{"formula": "tetragonal MoRh8", "sg": "I4/mmm, #139", "xc": "DFT (r2SCAN)", "ΔE_hull [meV atom⁻¹]": 0.0, "cohesive energy E_c [eV atom⁻¹]": 5.60, "density of states at the Fermi level [per eV per atom]": 0.99, "unrenormalized Sommerfeld coefficient γ_0 [mJ/(mol K²)]": 21.06, "theoretical density [g/cm³]": 12.23}
{"formula": "tetragonal Y5Pd2Al", "sg": "I4/mcm, #140", "xc": "DFT (r2SCAN)", "ΔE_hull [meV atom⁻¹]": 21, "cohesive energy E_c [eV atom⁻¹]": 4.63, "density of states at the Fermi level [per eV per atom]": 0.94, "unrenormalized Sommerfeld coefficient γ_0 [mJ/(mol K²)]": 17.76, "theoretical density [g/cm³]": 5.57}